Co5Gd (P6/mmm) | DFT (r2SCAN) | unit-cell volume: 83.16 Å³ | number of formula units Z: 1
Pt5Rh (C2/m) | DFT (r2SCAN) | unit cell volume: 180.4 Å³ | number of formula units Z: 2
carborundum (SiC) (P3m1) | WC | conventional cell volume: 105.1 Å³ | number of atoms in the cell: 10
titanium nitride bromide (TiNBr) (R-3m) | rVV10 | unit-cell volume (hexagonal axes): 298.4 Å³ | number of atoms in the cell: 18
Al2Sn2O5 (P21) | r²SCAN+rVV10 | unit cell volume (72 atoms): 921.6 Å³
AlIn2N3 (P-3m1) | DFT (PBE) | conventional cell volume (Z = 1): 68.73 Å³
PtTa5 (P2/m) | SG4 | conventional cell volume: 102.9 Å³ | number of formula units Z: 1 | volume per atom: 17.16 Å³
CuInSn (R-3m) | r²SCAN+SOC | conventional cell volume (hexagonal axes): 384.1 Å³ | number of formula units Z: 6
Be3HgS3Se (P3m1) | hybrid DFT (HSE06) | unit cell volume: 139.9 Å³ | number of formula units Z: 1 | volume per atom: 17.49 Å³
HfVSi (P-62m) | PET-OMat-S (machine-learned potential) | volume of the conventional unit cell: 144.8 Å³ | number of atoms in the cell: 9
NbTaS5 (P1) | MACE-MPA-0+D3(BJ) (machine-learned potential) | volume of the unit cell (21 atoms): 454.1 Å³
barium metaantimonate (BaSb2O6) (C2/c) | DFT (PBEsol) (remark: doubtful: it relaxed to a cell whose proportions differ from the given one's by over 8%) | cell volume V: 555.9 Å³ | number of atoms in the cell: 36
FeCuTeO6 (P4_2nm) | r²SCAN+U | unit cell volume: 189.4 Å³ | number of formula units Z: 2
SnTiSr2O6 (I4/m) | DFT-LDA | volume of the unit cell (Z = 2): 243.7 Å³
Pr2H2SeS (P-3m1) | DFT (r2SCAN) | unit cell volume: 109.6 Å³ | number of atoms in the cell: 6 | volume per atom: 18.27 Å³
Nb4Ti (I4/m) | PET-MAD-S 1.6 (machine-learned potential) | cell volume V (10 atoms): 180.4 Å³
rock-salt InN (Fm-3m) | DFT (r2SCAN) | unit cell volume (8 atoms): 101.4 Å³
Lu2S3 (R-3) | hybrid DFT (HSE06) | unit cell volume (hexagonal axes): 747.0 Å³ | number of formula units Z: 6
MgZnBaTe3 (Cmcm) | PET-MAD-S 1.6 (machine-learned potential) | unit cell volume (Z = 4): 743.8 Å³ | volume per atom: 30.99 Å³
NaSrCu2P2 (P-6m2) | DFT (r2SCAN) | unit cell volume (Z = 1): 118.6 Å³
Li5Cu3O10 (C2/m) | DFT (PBE) | unit cell volume: 351.0 Å³ | number of atoms in the cell: 36 | volume per atom: 9.750 Å³
Be4I5Br3 (P1) | PET-MAD-S 1.6+D3(BJ) (machine-learned potential) | unit-cell volume (12 atoms): 379.8 Å³
SnGe5S3Te3 (Cm) | PET-OMat-S (machine-learned potential) | volume of the unit cell (24 atoms): 632.3 Å³
Pb2FeTaO6 (C2) | r²SCAN+U | conventional cell volume (40 atoms): 571.2 Å³
Ag3Mn (Pm-3m) | SCAN+rVV10 (remark: not the ground state) | unit cell volume (Z = 1): 66.36 Å³ | volume per atom: 16.59 Å³
zirconium(IV) telluride (ZrTe2) (P-3m1) | DFT-LDA | unit-cell volume: 85.60 Å³ | number of formula units Z: 1 | volume per atom: 28.53 Å³
wurtzite boron monoarsenide | DFT-LDA | conventional cell volume: 53.13 Å³ | number of formula units Z: 2
MoNb3N4 (Pmm2) | DFT (PBEsol) | cell volume (Z = 1): 83.58 Å³
BiCsTe4 (P4/nbm) | r²SCAN+rVV10 | volume of the conventional unit cell: 461.8 Å³ | number of formula units Z: 2
CdZnSeTe (P3m1) | Stillinger-Weber (force field) | volume of the unit cell: 335.9 Å³ | number of formula units Z: 3
Hf2N2S (P6_3/mmc) | DFT (PBEsol) | volume of the unit cell (Z = 2): 138.4 Å³ | volume per atom: 13.84 Å³
BaLi2GeSe2S2 (Fmm2) | AM05 | unit cell volume: 759.9 Å³ | number of formula units Z: 4